CuMn14S14I (I-4) was studied in DFT-HSE06, where its unit cell volume equals 1351 Å³ and its number of atoms in the cell equals 60.
Within r²SCAN+D3, Ti2PTe2 (R-3m) is found to have a cell volume V (hexagonal axes, 15 atoms) of 327.4 Å³ and a volume per atom of 21.83 Å³.
Within DFT-r2SCAN, TiFe (Pm-3m) is found to have a unit cell volume of 25.36 Å³ and a number of formula units Z of 1.
SrAgSF (P4/nmm) was studied in PBEsol+D3(BJ), where its unit cell volume equals 139.6 Å³ and its number of atoms in the cell equals 8.